Computed values

Q: What does r2SCAN and HSE06 give for Tl2PbCu(NO2)6 [Fmmm]?
A: The optical permittivity ε_opt is 3.43, the ε_ionic is 12.1, the n is 1.85, the linear birefringence is 0.087, the below-gap reflectance is 0.089 and the electronic polarizability is 32.7 Å³ per formula unit.

Q: What does r²SCAN give for Li4RuIrO6 [C2]?
A: The density of states effective mass for electrons is 7.6 mₑ, the effective density of states in the conduction band at 300 K is 5.3e+20 per cm³, the spacing of the two lowest conduction bands in the spin channel of the CBM is 0.20 eV, the effective mass of a hole (m*_h) is 3.7 mₑ, the hole DOS effective mass is 8.2 mₑ and the valence band effective density of states N_v at 300 K is 5.9e+20 per cm³.

Task: estimate the r²SCAN result for the oxygen 1s core state in MnCuSr2O3S [P4/nmm] (reference: IrO2, in space group 136).
Answer: XPS binding energy referenced to E_F 528.87 eV, binding energy shift ΔE_B -1.13 eV, initial-state term of the binding energy shift ΔE_B -1.80 eV and final-state screening contribution to the chemical shift 0.67 eV

Q: What does HSE give for glassy Ge2As3Te5 (remark: a learned potential made the glass)?
A: The theoretical electronic gap not counting tail states is 1.41 eV.